{"formula": "Heusler CuRh₂Sn", "sg": "#225", "xc": "r²SCAN", "incompressibility [GPa]": 200}
{"formula": "Y2Co2Te", "sg": "P63/mmc", "xc": "r²SCAN", "incompressibility [GPa]": 83}
{"formula": "tetragonal BrFPb", "sg": "#129", "xc": "HSE06+D3, Reuss's bound, as under hydrostatic pressure", "incompressibility [GPa]": 49}
{"formula": "1T-S₂Ta", "xc": "r²SCAN", "incompressibility [GPa]": 36}
{"formula": "trigonal AlCNW", "sg": "#156", "xc": "PET-OMat-S (machine-learned potential)", "incompressibility [GPa]": 208}
{"formula": "Ho3Ga5O12", "sg": "Ia-3d", "xc": "r²SCAN", "incompressibility [GPa]": 181}
{"formula": "rhombohedral BaO₈Se₂Tl₂", "sg": "#166", "xc": "PBEsol", "incompressibility [GPa]": 37}
{"formula": "triclinic Cl₂Fe₅O₁₈Te₆", "sg": "#1", "xc": "r2SCAN+U+rVV10", "incompressibility [GPa]": 66}